Simulation summary

Formula, Symmetry, Method, Result
intermetallic MgZrPdAg, F-43m, MS-B86bl, volume of the conventional unit cell (Z = 4) 290.8 Å³
lithium copper vanadium selenide (LiCu2VSe4), P-42m, r²SCAN, volume of the conventional unit cell (Z = 1) 190.6 Å³
cesium scandium platinum phosphide (CsScPt4P2), P4/mmm, r2SCAN+rVV10, volume of the conventional unit cell (Z = 1) 174.0 Å³
H4MnBi3NS6, R3, PET-OMat-S (machine-learned potential), volume of the conventional unit cell (hexagonal axes) 902.6 Å³; number of atoms in the cell 45
magnesium selenide, P6_3/mmc, r2SCAN+rVV10, volume of the conventional unit cell (12 atoms) 243.7 Å³
Pt4Cu, I4/mmm, AM05, volume of the conventional unit cell (Z = 2) 141.7 Å³; volume per atom 14.17 Å³
Sn4SSeTe2, Cmmm, r²SCAN, volume of the conventional unit cell 469.4 Å³; number of atoms in the cell 16
intermetallic TiRhCu2, I4/mmm, BLYP, volume of the conventional unit cell 112.5 Å³; number of formula units Z 2; volume per atom 14.06 Å³
V3GeC, Cmcm, r²SCAN, volume of the conventional unit cell (20 atoms) 237.8 Å³; volume per atom 11.89 Å³
barium thallium tantalum oxide (Ba2TlTaO6), Fm-3m, BEEF-vdW, volume of the conventional unit cell 622.4 Å³; number of formula units Z 4
rhenium niobium sulfide (ReNbS4), R3m, rev-vdW-DF2, "volume of the conventional unit cell (hexagonal axes, Z = 3) 323.4 Å³"
BaMgRhIn3, Pmma, r²SCAN, volume of the conventional unit cell 302.0 Å³; number of formula units Z 2; volume per atom 25.17 Å³
BaSiO3, C2/c, r²SCAN, volume of the conventional unit cell 1027 Å³; number of atoms in the cell 60
rubidium zirconium telluride (Rb3ZrTe3), C2/m, r2SCAN+rVV10, volume of the conventional unit cell 1207 Å³; number of formula units Z 4
CrP2O7, C2, r2SCAN+U, volume of the conventional unit cell (Z = 2) 217.2 Å³; volume per atom 10.86 Å³
magnesium mercury sulfide (MgHg3S4), P3m1, MACE-MPA-0 (machine-learned potential), volume of the conventional unit cell 208.7 Å³; number of formula units Z 1
NaLiMg2B2N4, C222, SevenNet-0 (machine-learned potential), volume of the conventional unit cell (20 atoms) 279.5 Å³
vanadium molybdenum fluoride (VMoF6), R-3, r²SCAN, "volume of the conventional unit cell (hexagonal axes, Z = 3) 314.9 Å³; volume per atom 13.12 Å³"
titanium tritelluride, P2_1/m, rVV10, volume of the conventional unit cell (Z = 2) 226.7 Å³
cesium rubidium bismuth fluoride (CsRb2BiF6), R3, GGA-PBEsol, volume of the conventional unit cell (hexagonal axes) 685.1 Å³; number of formula units Z 3
Ba2PtBi5, I4mm, r2SCAN+rVV10, volume of the conventional unit cell 547.4 Å³; number of formula units Z 2; volume per atom 34.21 Å³
tantalum selenide (Ta2Se), P4/nmm, rVV10, volume of the conventional unit cell 118.6 Å³; number of atoms in the cell 6
ZrTiSe3S, Amm2, GGA-PBEsol, volume of the conventional unit cell 276.2 Å³; number of formula units Z 2; volume per atom 23.02 Å³
intermetallic MgAg2Au6, C2/m, r²SCAN, volume of the conventional unit cell (Z = 2) 321.8 Å³
GaSCl, Pmn2_1, GGA-PBE, volume of the conventional unit cell 180.1 Å³; number of formula units Z 2
potassium bismuth fluoride (KBiF4), Pmmn, r²SCAN, volume of the conventional unit cell (12 atoms) 203.2 Å³
Fe3In2Si3, P-1, HSE, volume of the conventional unit cell 217.9 Å³; number of formula units Z 2; volume per atom 13.62 Å³
sodium titanium oxide (NaTiO2), C2/m, r2SCAN+U, volume of the conventional unit cell (8 atoms) 88.32 Å³
neodymium tin oxide (Nd2SnO2), I4/mmm, r²SCAN, volume of the conventional unit cell 226.4 Å³; number of formula units Z 2
orthorhombic CsPbBr3, Pnma, r²SCAN, volume of the conventional unit cell 813.0 Å³; number of atoms in the cell 20
TaCN3, R-3c, HSE, "volume of the conventional unit cell (hexagonal axes, Z = 6) 287.7 Å³"
VSnSe3Te, Pm, r2SCAN+D3(BJ), volume of the conventional unit cell 150.2 Å³; number of atoms in the cell 6